Simulation summary

Task: estimate the GFN1-xTB (tight binding) result for Nb (Fm-3m).
Answer: volume of the conventional unit cell 76.57 Å³ and number of atoms in the cell 4

Task: estimate the r²SCAN+U result for Ni₃Ba₂F₁₀ (C2/m).
Answer: volume of the conventional unit cell 801.6 Å³, number of atoms in the cell 60 and volume per atom 13.36 Å³

Q: What does Stillinger-Weber (force field) give for Cd3Hg3TeS3Se2 (Cm)?
A: The volume of the conventional unit cell is 653.9 Å³ and the number of atoms in the cell is 24.

Task: estimate the HSE06 result for L12 Pt₃V.
Answer: volume of the conventional unit cell (Z = 1) 59.40 Å³